Simulation summary

CaPd3O4 in Pm-3n was studied in r2SCAN + spin-orbit coupling (remark: The undoped crystal's own electrons and holes change the coefficient by 10 μV/K or more up to 10²⁰ per cm³ at 300 K, up to 10²¹ at 600 K and up to 10²¹ at 900 K, and the second set's often at heavier doping and lower temperature too. Those values, of which some even have their sign reversed, hang on the overlap, and on giving electrons and holes the same relaxation time. r2SCAN can close a real gap), where its intrinsic Seebeck coefficient at 300 K equals -9 μV K⁻¹, its intrinsic Seebeck coefficient at 600 K equals 19 μV K⁻¹ and its intrinsic Seebeck coefficient at 900 K equals 26 μV K⁻¹.
Within r2SCAN, HfPd2Si in #63 is found to have a shear elastic modulus of 73.2 GPa, a tensile modulus of 194 GPa, a lateral contraction ratio ν of 0.33, a calculated density of 11 g/cm^3, a bulk modulus of 187 GPa and an A^U of 0.50.
When Bi2Ge3Te6 (R-3m) is measured, the formation enthalpy is -234 kJ/mol. Within r2SCAN+rVV10, Bi2Ge3Te6 in #166 is found to have a ΔEf of -0.13 eV atom⁻¹.
RhLaGe in #129 was studied in r2SCAN (remark: doubtful), where its 300 K lattice-scattering resistivity in the basal plane equals 69.09 μΩ·cm, its c-axis ρe-ph at 300 K equals 89.73 μΩ·cm, its EPC constant λ equals 0.296 and its mean free path of electrons at 300 K equals 6.527 nm.
A (100) slab of FeSc2Ge2 in #12 (top layer Ge, then Sc and Ge) was studied in r2SCAN, where its average surface stress (fxx + fyy)/2 (positive in tension) equals 0.6 N/m.
Within HISS, VCs3O4 in #44 is found to have a theoretical electronic band gap of 5.77 eV.
K2TeSe2 in Cmc21 was studied in r2SCAN+rVV10, where its calculated density equals 3.86 g/cm^3, its E_compound − E_competing phases equals -47 meV atom⁻¹ and its cohesive energy Ec equals 2.93 eV atom⁻¹.
FeLiO2 in #166 (temperature: 300) was studied in Boltzmann equation in PET-OMat, on a structure that the potential relaxed and DFT didn't, where its average lattice thermal conductivity at 300 K from the Boltzmann transport equation with a machine-learned potential equals 6.59 W/m-K, its MLIP-BTE lattice thermal conductivity κL in the best-conducting direction at 300 K equals 8.09 W/m-K, its lattice thermal conductivity along the least conductive direction at 300 K (BTE, machine-learned potential) equals 3.60 W/m-K, its max-to-min anisotropy ratio of the phonon thermal conductivity at 300 K from BTE calculations with a machine-learned force field equals 2.25, its orientation-averaged phonon thermal conductivity at 300 K excluding phonon-isotope scattering (BTE with MLIP force constants) equals 6.63 W/m-K and its phonon ⟨Γ/ω⟩ at 300 K (MLIP, BTE) equals 5.09 %.
Within r2SCAN, Mg5Zn4Al4 in I4/m is found to have a plasma energy of 6.61 eV, a Fermi velocity vF (rms) of 9.19 ×10⁵ m/s, a ρ·λ of 11.0 ×10⁻¹⁶ Ω m², a smallest principal plasma frequency of 5.99 eV, a Drude plasma energy (maximum over directions) of 7.72 eV and a resistivity–mean free path product along the best axis of 8.75 ×10⁻¹⁶ Ω m².
MgLi2GeS4 in #82 was studied in GAM, where its orientationally averaged electronic relative permittivity εr,∞ equals 4.048, its orientationally averaged refractive index in the long-wavelength limit equals 2.012 and its birefringence n∥ − n⊥ relative to the optic axis equals 0.046.
TeS2 in #166 ((0001) in-plane biaxial strain of -1%) was studied in r2SCAN+D3(BJ), where its lowest q = 0 optical phonon frequency ν_opt (minus sign if imaginary) equals 54.20 cm^-1.
Ti4C3O in #221 was studied in r2SCAN, where its volume equals 10.0 Å3/atom.
the Fm-3m SnTe (110)/F-43m GaN (110) interface was studied in r2SCAN+rVV10 with HSE06 band edges, where its valence band offset Ev(SnTe) − Ev(GaN) equals 2.05 eV and its conduction band offset Ec(SnTe) − Ec(GaN) equals -0.698 eV.
Within r2SCAN, Pd4CrTi in #12 (remark: not the ground state; doubtful) is found to have a Voigt–Reuss–Hill shear modulus of 55.42 GPa, a Young's modulus E in the Hill approximation of 149.7 GPa, an isotropic Poisson ratio (VRH) of 0.350, a longitudinal wave speed cL in a polycrystal of 4.964 km/s, a transverse sound velocity vt of the polycrystalline aggregate of 2.382 km/s and a ΘD (elastic) of 324.1 K.
Within r2SCAN, MoSc2C2 in #15 is found to have a plasma energy of 2.98 eV, a Fermi velocity vF (rms) of 3.18 ×10⁵ m/s, a ρ·λ of 18.6 ×10⁻¹⁶ Ω m², a smallest principal plasma frequency of 2.69 eV, a Drude plasma energy (maximum over directions) of 3.28 eV and a resistivity–mean free path product along the best axis of 15.6 ×10⁻¹⁶ Ω m².
Within band alignment in G0W0 (on r2SCAN's bands), the (110) surface of Ti3Sn2O10 in P-421m (against: TiO2) is found to have a hole barrier height Φh from rutile-phase TiO2 (G0W0) of 0.17 eV.